At the DFT (LDA) level, In2AlSb3 in Imm2 shows a unit cell volume (12 atoms) of 378.0 Å³.
At the PET-OMat-S (machine-learned potential) level, MgGeSb2 in Pna21 shows a volume of the unit cell of 521.7 Å³ and a number of formula units Z of 4.
According to BEEF-vdW, Ta10AgAu in C2/m has a cell volume (24 atoms) of 436.7 Å³.
According to r²SCAN+rVV10, Cu2Br3 in Cc has a cell volume of 484.6 Å³ and a number of formula units Z of 4.
At the DFT (r2SCAN) level, Sc2ZrIr9 in P4/mmm shows a volume of the unit cell of 182.3 Å³ and a number of atoms in the cell of 12.
According to MACE-MPA-0 (machine-learned potential), Ta3CN2 in Amm2 has a cell volume V (Z = 2) of 138.1 Å³.
At the DFT (PBEsol) level, Fe3Co3Pt2 in Fmmm shows a conventional cell volume of 385.4 Å³ and a number of formula units Z of 4.
According to MACE-MPA-0 (machine-learned potential), Ca2Pd2Ge in C2/c has a conventional cell volume of 432.9 Å³ and a number of atoms in the cell of 20.
According to DFT (r2SCAN), bismuth trifluoride (BiF3) in P-3m1 has a cell volume of 65.96 Å³ and a number of atoms in the cell of 4.
At the DFT (r2SCAN) level, U2Co2Sn in Pbam shows a unit-cell volume (Z = 2) of 188.4 Å³.
At the DFT (PBE) level, Mg3OI4 in Ima2 shows a conventional cell volume (32 atoms) of 1330 Å³.
According to r²SCAN+U, Sr16V7SiO32 in P-1 has a cell volume of 731.9 Å³ and a number of atoms in the cell of 56.
At the hybrid DFT (HSE06) level, LaLuS2 in R-3m shows a unit cell volume (hexagonal axes, Z = 3) of 266.6 Å³.
According to r²SCAN+rVV10, beta-germanium telluride has a unit cell volume (8 atoms) of 210.9 Å³.
According to r²SCAN+rVV10, CoGa2O4 in Imma has a volume of the conventional unit cell of 283.9 Å³ and a number of atoms in the cell of 28.
According to r²SCAN+D4, tantalum triselenide (TaSe3) in P21/m has a unit-cell volume (Z = 4) of 353.6 Å³.